Calculated properties

Within HSE06, In₂ScAg₃Te₆ [C2] is found to have a formation energy of -0.55 eV/atom.

Al₄Ga₃Ba [P4/mmm] was studied in r²SCAN, where its formation energy equals -0.26 eV/atom.

FeHf₂P [P2₁/m] was studied in r²SCAN, where its formation energy equals -0.77 eV/atom.

PtTmSi [Pnma] was studied in r²SCAN, where its formation energy equals -1.32 eV/atom.

Au₂NaKO₄ [C2/m] was studied in r²SCAN, where its formation energy equals -0.89 eV/atom.

Co₅ZrHf₄ [P4/mmm] was studied in r²SCAN, where its formation energy equals -0.39 eV/atom.

AuK₄RbP₂ [R-3m] was studied in vdW-DF-cx, where its formation energy equals -0.46 eV/atom.

Within r²SCAN, Zn₄NiBa₂ [I4/mmm] is found to have a formation energy of -0.14 eV/atom.

InV₂C [P6₃/mmc] was studied in SCAN+rVV10 (remark: doubtful: it includes the strain energy of another functional's geometry), where its formation energy equals -0.46 eV/atom.

Within r²SCAN, Mn₄WHf [P-3m1] (remark: doubtful: a missing or small moment may come from starting with too little spin, or none) is found to have a formation energy of 0.15 eV/atom.

Zr₆SeS₃ [Amm2] was studied in r²SCAN+rVV10 (remark: doubtful: it includes the strain energy of another functional's geometry), where its formation energy equals -1.43 eV/atom.

MoAl₃O₆ [R32] was studied in r²SCAN+U, where its formation energy equals -3.01 eV/atom.

Sr₂LiRbBr₆ [R3] was studied in r²SCAN+rVV10, where its formation energy equals -2.13 eV/atom.

Within r²SCAN+rVV10, Rb3AuClF [P21/m] is found to have a formation energy of -1.76 eV/atom.

Within r²SCAN, Ti₃Ta₅Si₈ [Cm] is found to have a formation energy of -0.59 eV/atom.

CuBa₂TeO₆ [I4/mmm] was studied in r²SCAN, where its formation energy equals -2.00 eV/atom.

Within PBEsol, half-Heusler SnPdHf [F-43m] is found to have a formation energy of -0.75 eV/atom.

Within HSE06, ZnCuAuHf [F-43m] is found to have a formation energy of -0.33 eV/atom.

Ta₂ZrSi₂ [P4/mbm] was studied in rVV10, where its formation energy equals -0.56 eV/atom.

RuCoNi2Al6 [P3m1] was studied in PBEsol, where its formation energy equals -0.52 eV/atom.

Within r²SCAN, tetragonal platinum monoxide is found to have a formation energy of -0.40 eV/atom. In experiments on it, the formation enthalpy is -71.6 kJ/mol, or -0.371 eV/atom (298 K).

Within r²SCAN, Al₂Ir₃Mn [P4/mmm] is found to have a formation energy of -0.85 eV/atom.

Ge₂STe [Pmc2₁] was studied in PBEsol, where its formation energy equals -0.12 eV/atom.

Ba5Sb2Te [Pnma] was studied in r²SCAN+rVV10, where its formation energy equals -1.32 eV/atom.

Y2RuRhZn [Imm2] was studied in r²SCAN, where its formation energy equals -0.58 eV/atom.

Within r²SCAN, CuAg₂SiSe₄ [I-4] is found to have a formation energy of -0.29 eV/atom.

Within r²SCAN, Ga₉Ag₂Sr₃ [Immm] is found to have a formation energy of -0.41 eV/atom.

Within HSEsol, MoIn₃O₆ [R3] is found to have a formation energy of -1.65 eV/atom.

Al₃CoTi₂ [P6₃/mmc] was studied in r²SCAN (remark: doubtful: it includes the strain energy of another functional's geometry), where its formation energy equals -0.48 eV/atom.

TaYN₂O [C2/m] was studied in MACE-MPA-0 (machine-learned potential), where its formation energy equals -1.94 eV/atom.

Within r²SCAN, MgZn2Ga8 [C2/m] is found to have a formation energy of 0.06 eV/atom.

Within TM, Ga₃P₂As [P6₃mc] (remark: doubtful: it includes the strain energy of another functional's geometry) is found to have a formation energy of -0.33 eV/atom.